First-principles data

When Sc$_4$CN$_3$ (Pm$\bar{3}$m) is calculated with PET-MAD-S 1.6 (machine-learned potential), the volume of the conventional unit cell is 92.63 Å³, the number of formula units Z is 1 and the volume per atom is 11.58 Å³.
We ran DFT (PBE) on LiLa$_2$VO$_6$ (P2$_1$/c) and found that its volume of the unit cell is 241.4 Å³ and its number of atoms in the cell is 20.